Computed values

r²SCAN predicts that K4BiNp3O12 (C2/m) has a unit cell volume (Z = 2) of 635.6 Å³.
PET-OMAD-S (machine-learned potential) gives palmierite-type Ba3V2O8 a cell volume (hexagonal axes, Z = 3) of 607.3 Å³.
r2SCAN+rVV10 predicts that YAg16Ga8Al7Te32 (I-4) has a unit cell volume (128 atoms) of 3921 Å³.
MACE-MPA-0+D3(BJ) (machine-learned potential) gives ZnAl2GeO6 (P-3m1, no. 164) a unit cell volume of 103.7 Å³ and a number of atoms in the cell of 10.
rev-vdW-DF2 gives AlB3N4 (Pm, no. 6) a volume of the unit cell of 60.91 Å³ and a number of formula units Z of 1.
r2SCAN+rVV10 gives CuIn2AsTe2 (Cc, no. 9) a conventional cell volume of 703.9 Å³, a number of formula units Z of 4 and a volume per atom of 29.33 Å³.
rev-vdW-DF2 gives HfZrTaSe6 (P3m1, no. 156) a unit cell volume (Z = 1) of 214.2 Å³.
r²SCAN gives FeCoCuGe2 (Pmma, no. 51) a cell volume of 131.6 Å³, a number of formula units Z of 2 and a volume per atom of 13.16 Å³.
GGA-PBEsol gives MgHgSiGeP4 (I-4, no. 82) a cell volume V of 341.8 Å³ and a number of formula units Z of 2.
SevenNet-l3i5 (machine-learned potential) gives CdHgSSe (Pmm2, no. 25) a unit cell volume of 228.0 Å³ and a number of formula units Z of 2.
SevenNet-0 (machine-learned potential) predicts that HgZnSeTe (P3m1, no. 156) has a cell volume of 240.5 Å³ and a number of atoms in the cell of 8.
GGA-PBEsol gives B4NP2As (P3m1, no. 156) a conventional cell volume (Z = 1) of 85.46 Å³.
r2SCAN+U predicts that Ba3FeNb2O9 (C2/m, no. 12) has a volume of the conventional unit cell (Z = 2) of 415.8 Å³ and a volume per atom of 13.86 Å³.
rigid-ion Morse (force field) predicts that Ba3SnTi2O9 (Cmmm, no. 65) has a unit cell volume of 396.6 Å³, a number of atoms in the cell of 30 and a volume per atom of 13.22 Å³.
r2SCAN+U predicts that CaFeF5 (C2/c, no. 15) has a unit cell volume (28 atoms) of 405.4 Å³.
r2SCAN+rVV10 gives Zr10Sn3Sb3 (P-62m, no. 189) a cell volume (16 atoms) of 358.6 Å³.
MS1 gives InAs (P63/mmc) a volume of the unit cell (4 atoms) of 92.82 Å³.
r2SCAN+rVV10 predicts that SrAlGeH (P3m1) has a cell volume V of 76.72 Å³ and a number of atoms in the cell of 4.
r2SCAN+rVV10 gives formic acid (CH2O2) (Pna2_1, no. 33) a unit-cell volume of 181.0 Å³ and a number of formula units Z of 4.
GGA-PBE predicts that Sm4GaSbS9 (Aea2) has a volume of the unit cell of 2798 Å³, a number of atoms in the cell of 120 and a volume per atom of 23.32 Å³.
GFN1-xTB (tight binding) gives Mo3WSe8 (Cm, no. 8) (remark: doubtful: it relaxed to a cell whose proportions differ from the given one's by over 8%) a cell volume (24 atoms) of 470.9 Å³.
GGA-PBEsol predicts that YScCu (I4mm) has a cell volume of 128.9 Å³ and a number of formula units Z of 2.
GGA-PBEsol gives Rb2GeCl2Br4 (C2/m, no. 12) a conventional cell volume of 542.3 Å³ and a number of atoms in the cell of 18.
rVV10 predicts that Zr4FeNiAs2 (Pm, no. 6) has a conventional cell volume (Z = 1) of 145.4 Å³.
r²SCAN gives ScInAlN3 (P-3m1, no. 164) a conventional cell volume of 128.9 Å³ and a number of atoms in the cell of 12.
HSE predicts that InGaF6 (R-3) has a unit cell volume (hexagonal axes) of 336.9 Å³ and a number of atoms in the cell of 24.
GGA-PBEsol predicts that CaMgS2 (R-3m, no. 166) has a volume of the unit cell (hexagonal axes) of 237.5 Å³ and a number of formula units Z of 3.
r²SCAN gives Au2PdZn (P4/mmm, no. 123) a unit cell volume of 63.24 Å³ and a number of formula units Z of 1.
SevenNet-0 (machine-learned potential) gives CuGaO2 (R3m, no. 160) a volume of the unit cell (hexagonal axes, 12 atoms) of 147.6 Å³ and a volume per atom of 12.30 Å³.
GGA-PBE predicts that ScInF6 (P-31c, no. 163) has a unit-cell volume of 243.4 Å³ and a number of formula units Z of 2.
GGA-PBEsol predicts that WC-type CrC has a cell volume of 16.16 Å³ and a number of formula units Z of 1.
GGA-PBEsol gives MgTi2Cr (P4/mmm, no. 123) a conventional cell volume of 65.74 Å³, a number of atoms in the cell of 4 and a volume per atom of 16.44 Å³.